| Crystal | Space group | Functional | Remark | Result |
|---|---|---|---|---|
| trigonal Ni2Sn2Al | P-3m1, No. 164 | HSE | - | unit cell volume (Z = 1) 81.99 Å³ |
| cubic GaBi | Pm-3m, No. 221 | GGA-PBEsol | - | unit cell volume (Z = 1) 49.11 Å³ |
| orthorhombic Sc2GaAl | Cmmm, No. 65 | GGA-PBE | - | unit cell volume 153.3 Å³; number of formula units Z 2 |
| Ni5Ir4Si4 | I4/m | r²SCAN | - | unit cell volume 311.0 Å³; number of atoms in the cell 26 |
| trigonal HfTe2 | P-3m1, No. 164 | rev-vdW-DF2 | - | unit cell volume 92.60 Å³; number of formula units Z 1 |
| monoclinic Li3Y2PuSe6 | C2/m, No. 12 | r²SCAN | - | unit cell volume 567.1 Å³; number of atoms in the cell 24; volume per atom 23.63 Å³ |
| half-Heusler HfCoSb | F-43m | PBE0 | - | unit cell volume 216.8 Å³; number of formula units Z 4 |
| tetragonal CuIn5S8 | P-42m, No. 111 | r²SCAN | - | unit cell volume 348.7 Å³; number of formula units Z 1 |
| hexagonal Ra3GaN3 | P63/m, No. 176 | r²SCAN | - | unit cell volume (14 atoms) 353.4 Å³ |
| orthorhombic Lu3NiC4 | Immm, No. 71 | r²SCAN | - | unit cell volume (Z = 2) 199.8 Å³ |
| cubic Sr2Os2O7 | Fd-3m, No. 227 | r²SCAN | - | unit cell volume (88 atoms) 1147 Å³ |
| monoclinic La2PdSiO6 | C2/m, No. 12 | r²SCAN | - | unit cell volume (80 atoms) 1091 Å³ |
| tetragonal AgGa2S4 | P-42m, No. 111 | r²SCAN | - | unit cell volume 155.1 Å³; number of atoms in the cell 7 |
| orthorhombic antiperovskite Ca3PN | - | r2SCAN+rVV10 | - | unit cell volume 413.0 Å³; number of atoms in the cell 20 |
| hexagonal BaCu3B2 | P6/mmm, No. 191 | PET-MAD-S 1.6 (machine-learned potential) | - | unit cell volume (6 atoms) 81.84 Å³ |
| vacancy-ordered double perovskite Rb2HfCl6 | - | r²SCAN | - | unit cell volume 1051 Å³; number of formula units Z 4 |
| HfRuNiSi2 | I-4m2 | GGA-PBEsol | - | unit cell volume 141.2 Å³; number of formula units Z 2 |
| hexagonal LiO | P-6m2, No. 187 | r²SCAN | - | unit cell volume (4 atoms) 32.45 Å³ |
| orthorhombic Pm3Si5 | Fdd2, No. 43 | r²SCAN | - | unit cell volume (Z = 8) 1392 Å³; volume per atom 21.75 Å³ |
| LiGaSe2 | Ibam | r2SCAN+D3(BJ) | - | unit cell volume 351.2 Å³; number of formula units Z 4 |
| cubic Si3P4S12 | I-43d, No. 220 | r2SCANh | - | unit cell volume 1998 Å³; number of formula units Z 4 |
| hexagonal SrPt3In2 | P6mm, No. 183 | r²SCAN | - | unit cell volume (6 atoms) 127.0 Å³ |
| orthorhombic Ca2BiInS5 | Cmc21, No. 36 | r²SCAN | - | unit cell volume (Z = 4) 851.7 Å³ |
| Rh2InSn | I4/mmm | MACE-MPA-0 (machine-learned potential) | doubtful: it relaxed to a cell whose proportions differ from the given one's by over 8% | unit cell volume 137.2 Å³; number of formula units Z 2 |
| CsCl-type IrAl | - | RPBE | - | unit cell volume (Z = 1) 27.75 Å³ |
| SrPt2O4 | I41/a | r²SCAN | - | unit cell volume (28 atoms) 374.1 Å³ |
| orthorhombic TaVCuPtPd12 | Immm, No. 71 | PET-OMAD-S (machine-learned potential) | - | unit cell volume (Z = 2) 459.6 Å³ |
| tetragonal GaGe2 | P42/ncm, No. 138 | r²SCAN | - | unit cell volume 279.4 Å³; number of formula units Z 4; volume per atom 23.28 Å³ |
| PdGeAs2 | Cc | r2SCAN+rVV10 | - | unit cell volume 611.5 Å³; number of atoms in the cell 32 |
| tetragonal Tl4SiS4 | P-421c, No. 114 | GGA-PBE | - | unit cell volume 565.9 Å³; number of formula units Z 2 |
| In | Cmcm | r²SCAN | - | unit cell volume (4 atoms) 106.3 Å³ |
| orthorhombic BaTiO3 | - | CHGNet 0.3.0 (machine-learned potential) | - | unit cell volume (Z = 2) 135.8 Å³; volume per atom 13.58 Å³ |